Computed values

We ran DFT-r2SCAN on Ba7Ir6O19 [C2/m] and found that its bulk over shear modulus is 2.36, its longitudinal sound speed is 4.51 km/s, its transverse sound speed is 2.35 km/s, its mean sound speed is 2.62 km/s, its Debye temperature is 320 K and its minimum lattice thermal conductivity is 0.86 W/(m K).

We ran DFT-r2SCAN on Gd2Zn17 [R-3m] and found that its absorption of a small sphere in water (400 to 700 nm) is 9.8 μm²/μm³ and its absorption of a small sphere in water (700 to 1350 nm) is 4.1 μm²/μm³.

We ran r²SCAN+U+rVV10 on TaVBr6 [P-31m] and found that its energy above hull is 39 meV/atom, its density is 5.15 g/cm³ and its formation energy with spin-orbit coupling is -1.064 eV/atom.

We ran DFT-r2SCAN on Ba3F16Mg4Sr [Cm] and found that its energy above hull is 14 meV/atom, its cohesive energy is 5.21 eV/atom and its density is 4.39 g/cm³.

We ran DFT-r2SCAN on CaGe [Cmcm] and found that its states at the Fermi level per eV per atom of its element (Ca 3d) is 0.36, its states at the Fermi level per eV per atom of its element (Ge 4s) is 0.030 and its states at the Fermi level per eV per atom of its element (Ge 4p) is 0.22.

When a (100)-oriented surface of half-Heusler HfPdSn [F-43m] (top layer half a layer of Pd, then HfSn) is calculated with DFT-r2SCAN, the surface energy is 1.77 J/m2.

When AsAuO2 [P21/m] ((001) in-plane biaxial strain of -1.6%) is calculated with DFT-PBEsol, the lowest optical phonon at the zone centre (negative if imaginary) is 61.19 cm⁻¹, the mean electronic relative permittivity is 8.440 and the long-wavelength refractive index (mean over directions) is 2.905.

When the (111) surface of Ag2CdSnSeS3 [Cm] (ending in Ag over S, from the bulk band edges) is calculated with r²SCAN+rVV10, the surface electron affinity is 5.30 eV.

We ran DFT-r2SCAN on AlBS4Zn [I-4] and found that its powder d is 6.67 pm/V, its largest d with pump and harmonic polarised alike is 9.11 pm/V and its Miller ratio is 0.093 pm/V.

When orthorhombic MoO3(100) grown on rhombohedral CaGa2As2(10-14) is calculated with r²SCAN+rVV10, the work of separation is 0.905 J/m², the shortest distance across is 1.96 Å and the interface dipole is 2.61 eV.

We ran DFT-r2SCAN on B2Rh5SbSc2 [P4/mbm] and found that its interband ε2 (0.5 eV) is 47, its interband ε2 (0.75 eV) is 29, its interband ε2 (1 eV) is 24, its interband ε2 (1.25 eV) is 24, its interband ε2 (1.5 eV) is 20 and its interband ε2 (2 eV) is 18.

We ran DFT-PBEsol on SrCaN12 [F222] (remark: doubtful) and found that its hole mass (harmonic mean over directions) is 3.471 m_e.

When PbSi3C3Sn [Pm] (+2% biaxial strain in the (001) plane) is calculated with DFT-r2SCAN, the lowest optical phonon at the zone centre (negative if imaginary) is 71.59 cm⁻¹.

We ran DFT-r2SCAN on YOs4P12 [Im-3] and found that its elastic constant (C11) is 342 GPa, its elastic constant (C12) is 111 GPa and its elastic constant (C44) is 117 GPa.

When HfCuGe [Pnma] is calculated with DFT-r2SCAN, the states at the Fermi level per eV per atom of its element (Hf 5d) is 0.83, the states at the Fermi level per eV per atom of its element (Cu 3d) is 0.11, the states at the Fermi level per eV per atom of its element (Ge 4s) is 0.010 and the states at the Fermi level per eV per atom of its element (Ge 4p) is 0.12.

When Mg3Sc4Zr [P4/mmm] is calculated with DFT-r2SCAN, the interband ε2 (3 eV) is 9.9 and the interband ε2 (5 eV) is 6.0.